Simulation summary

BaPb2Cl6 (P321) by vdW-DF-cx => cell volume V 243.4 Å³, number of atoms in the cell 9
MgZn2Sc2O6 (R3m) by optB88-vdW => unit-cell volume (hexagonal axes) 410.3 Å³, number of formula units Z 3
Rb2CuAlCl6 (C2) by DFT-PBE => unit cell volume (Z = 2) 740.2 Å³, volume per atom 37.01 Å³
Mg2Sc2O5 (P63/mmc) by DFT-r2SCAN => volume of the conventional unit cell 220.4 Å³, number of formula units Z 2
Zr3Ga2 (P4/mbm) by DFT-HSE06 => unit cell volume (Z = 2) 198.9 Å³, volume per atom 19.89 Å³
ZrTiMoO7 (P21/c) by r2SCAN+rVV10 => volume of the unit cell 477.6 Å³, number of atoms in the cell 40, volume per atom 11.94 Å³
GaAlN2 (P-3m1) by rev-vdW-DF2 => cell volume V 85.99 Å³, number of formula units Z 2, volume per atom 10.75 Å³
Hf2S4Br3Cl (P1) by HSE06+D3 => cell volume V 259.8 Å³, number of formula units Z 1
Sr2GdMn3O7 (Pmmm) by PBE+U => volume of the conventional unit cell 182.3 Å³, number of atoms in the cell 13
scandium orthotantalate (I41md) by DFT-PBE => unit cell volume (24 atoms) 292.1 Å³, volume per atom 12.17 Å³
ordered Ga0.5Al0.5P (P3m1) by GFN1-xTB (tight binding) => cell volume (4 atoms) 87.68 Å³
VMoPd8 (P4/m) by HSEsol => volume of the conventional unit cell (Z = 1) 141.2 Å³